rhombohedral Ge₂AsTe₂ [R3̄m] | r2SCAN+rVV10 | volume of the conventional unit cell (hexagonal axes): 789.0 Å³ | number of formula units Z: 6
tetragonal Pt₅Zn [P4/mmm] | r2SCAN | volume of the conventional unit cell: 89.54 Å³ | number of atoms in the cell: 6 | volume per atom: 14.92 Å³
monoclinic Ta₄CoNi₃Si₄ [Pm] | MACE-MPA-0 (machine-learned potential) | cell volume: 159.9 Å³ | number of atoms in the cell: 12
Pb2AlNbO6 [P4/mmm] | PBE | unit-cell volume (Z = 1): 125.3 Å³
hexagonal ordered ZnS₀.₅Se₀.₅ [P6₃mc] | Stillinger-Weber (force field) | cell volume V (8 atoms): 171.4 Å³ | volume per atom: 21.42 Å³
LaPdBi2 [P4/nmm] | rev-vdW-DF2 | conventional cell volume: 216.5 Å³ | number of formula units Z: 2
orthorhombic Cs₄AgI₃ [Cmmm] | rSCAN | cell volume V (16 atoms): 941.4 Å³
Zr2MoAu [P4/mmm] | vdW-DF3-opt2 | cell volume: 75.74 Å³ | number of formula units Z: 1
BaHBr2 [P2/m] | PET-OMat-S (machine-learned potential) | unit cell volume: 240.5 Å³ | number of formula units Z: 2
tetragonal La₃CuN [P4/mmm] | LDA | unit cell volume: 112.8 Å³ | number of atoms in the cell: 5
monoclinic K₆Ti₂O₇ [P2₁/c] | r2SCAN | conventional cell volume: 572.4 Å³ | number of atoms in the cell: 30
tetragonal MnCoAl₂ [I4/mmm] | r2SCAN | unit cell volume: 100.3 Å³ | number of formula units Z: 2